1. CaMgPt2 (Fm-3m): DFT-r2SCAN density 10.38 g/cm³, cohesive energy 4.58 eV/atom, states at Fermi level 0.345 per eV per atom
2. sodium chromium disulfide (NaCrS2) (Fd-3m): r²SCAN+rVV10 density 3.33 g/cm³, energy above competing phases 29 meV/atom, cohesive energy 4.01 eV/atom; vs measured: NaCrS2 (caswellsilverite, R-3m): density = 3.3 g/cm³ (calculated from cell, X-ray)